r2SCAN run on HgGa₂Se₃ (Pmma) finished: volume of the unit cell (Z = 2) = 324.0 Å³
r2SCAN run on RbInO₂ (I4̄2d) finished: unit-cell volume = 307.8 Å³, number of formula units Z = 4, volume per atom = 19.24 Å³
r2SCAN run on MnCo₂B (Pnma) finished: unit-cell volume (16 atoms) = 156.0 Å³
MACE-MPA-0 (machine-learned potential) run on Hf₃Zr₅O₄ (Imm2) finished: cell volume V = 384.7 Å³, number of formula units Z = 2
MEAM (force field) run on MnFe₄Co₃ (Cmm2) finished: unit cell volume = 184.4 Å³, number of formula units Z = 2
SevenNet-l3i5 (machine-learned potential) run on Pb4CdS3Se2 (R3m) finished: unit-cell volume (hexagonal axes, 30 atoms) = 807.7 Å³
r2SCAN run on Ir2S3 (R-3c) finished: unit cell volume (hexagonal axes) = 491.7 Å³, number of formula units Z = 6
PET-OMAD-S (machine-learned potential) run on BaCaCd (P2₁/m) finished: cell volume V (6 atoms) = 237.4 Å³